{"compound": "KSc3O5 (potassium scandium oxide)", "space_group": "#12", "method": "r²SCAN+rVV10", "magnetic moment per atom [μB/atom]": 0.0}
{"compound": "Ca3MgO4", "space_group": "Cmmm", "method": "DFT (r2SCAN)", "volume per atom [Å^3/atom]": 13}